Calculated properties

[r2SCAN + spin-orbit coupling] Ga₂Te₅ (No. 87) (remark: The undoped crystal's own electrons and holes change the coefficient by 10 μV/K or more up to 10¹⁸ per cm³ at 900 K, and the second set's often at heavier doping and lower temperature too. Those values hang on the gap, and on giving electrons and holes the same relaxation time. r2SCAN usually makes a gap too narrow. HSE06 gives these bands a gap of 1.44 eV): σ_aa/τ at zero doping and T = 600 K = 0.00032 ×10¹⁸ per Ω m s, σ_aa/τ at zero doping and T = 900 K = 0.022 ×10¹⁸ per Ω m s, intrinsic electrical conductivity in the c direction divided by the relaxation time at 600 K = 0.00033 ×10¹⁸ per Ω m s, intrinsic electrical conductivity in the c direction divided by the relaxation time at 900 K = 0.021 ×10¹⁸ per Ω m s
[DFT (LDA)] Be2CuGaTe4 (I-42m): static ε_r = 11.3